Calculated properties

## monoclinic CuGdKO₃ (space group No. 12)
r²SCAN+U+rVV10 results
unit-cell volume: 340.1 Å³
number of atoms in the cell: 24

## cubic Cl₃LiTl (space group No. 225)
DFT (PBEsol) results
cell volume (Z = 8): 1292 Å³
volume per atom: 32.30 Å³

## trigonal HfN₃TiZr (space group No. 156)
DFT (PBEsol) results
conventional cell volume: 65.16 Å³
number of formula units Z: 1

## hexagonal CoN₂W (space group No. 194)
r2SCAN meta-GGA results
cell volume V: 77.20 Å³
number of formula units Z: 2